First-principles data

compound  space group  theory  result
CoTa8SiSb4H2  No. 97  r2SCAN  cell volume V 558.7 Å³; number of formula units Z 2; volume per atom 17.46 Å³
Ta2Hf2TeSe  No. 74  r2SCAN+D3(BJ)  unit cell volume 523.4 Å³; number of formula units Z 4; volume per atom 21.81 Å³
In2CdGeSb3As  No. 8  PBEsol  unit cell volume (16 atoms) 498.3 Å³
GeSiO4  No. 1  r2SCAN  conventional cell volume 222.0 Å³; number of formula units Z 2; volume per atom 18.50 Å³